First-principles data

With OFR2, we obtain for trigonal ZrTaSiSn (space group P3m1) a unit cell volume (Z = 4) of 323.5 Å³.
With HISS, we obtain for rhombohedral SbGa3P3As (space group R3m) a cell volume V (hexagonal axes) of 548.9 Å³, a number of atoms in the cell of 24 and a volume per atom of 22.87 Å³.
Calculations on tetragonal LaIr2SnSb (space group P4/nmm) with MACE-MPA-0 (machine-learned potential) yield a conventional cell volume (10 atoms) of 221.1 Å³ and a volume per atom of 22.11 Å³.
Calculations on triclinic IrRh3P8 (space group P1) with HSE yield a unit cell volume (Z = 1) of 177.8 Å³.
With MACE-MPA-0 (machine-learned potential), we obtain for tetragonal MgFeO2 (space group I4_1/amd) (remark: doubtful: it relaxed to a cell whose proportions differ from the given one's by over 8%) a volume of the conventional unit cell (Z = 4) of 168.0 Å³.
Calculations on trigonal AlInW2O8 (space group P-3m1) with GGA-PBEsol yield a cell volume (12 atoms) of 194.9 Å³ and a volume per atom of 16.24 Å³.
Calculations on monoclinic Mg2IrZn2 (space group C2/c) with r²SCAN yield a volume of the conventional unit cell (20 atoms) of 310.4 Å³.
With MACE-MPA-0+D3(BJ) (machine-learned potential), we obtain for tetragonal K4Sr4AsPBi2 (space group I4mm) a volume of the unit cell (24 atoms) of 915.8 Å³ and a volume per atom of 38.16 Å³.